Compound & Symmetry & Theory & Remark & Result \\
\hline
SnSiGe₂ & Pmn2₁ & GFN1-xTB (tight binding) & - & unit cell volume 203.3 Å³; number of formula units Z 2; volume per atom 25.41 Å³ \\
SrRhIrGe₂ & I4̄m2 & DFT (LDA) & - & unit cell volume 180.8 Å³; number of formula units Z 2 \\
Ca₂Ni₄RhSb₃ & P4̄m2 & DFT-r2SCAN & - & unit cell volume 184.5 Å³; number of atoms in the cell 10 \\
CdMn5Se6 & C2/m & DFT-PBE & not the ground state & unit cell volume 488.3 Å³; number of formula units Z 2 \\
CaMg₂N₂ & P3̄m1 & PET-OMat-S (machine-learned potential) & - & unit cell volume 67.11 Å³; number of formula units Z 1; volume per atom 13.42 Å³ \\
Zr₂AuAg & Cmmm & DFT-PBEsol & - & unit cell volume (Z = 2) 150.9 Å³ \\
ReAlPb & I4mm & DFT-PBEsol & - & unit cell volume 104.2 Å³; number of atoms in the cell 6 \\
3C-GeC & - & PET-OMAD-S+D3(BJ) (machine-learned potential) & - & unit cell volume 93.40 Å³; number of atoms in the cell 8 \\
ZrSi₂O₆ & C2/c & DFT-r2SCAN & - & unit cell volume (36 atoms) 462.2 Å³ \\
Ti₄CoO₈ & C2/m & DFT-r2SCAN & - & unit cell volume 287.7 Å³; number of atoms in the cell 26 \\
Ni8Sn2Sb & Immm & DFT-r2SCAN & - & unit cell volume 294.4 Å³; number of atoms in the cell 22; volume per atom 13.38 Å³ \\
L12 Pt₃Sn & - & DFT-r2SCAN & - & unit cell volume 65.22 Å³; number of atoms in the cell 4; volume per atom 16.30 Å³ \\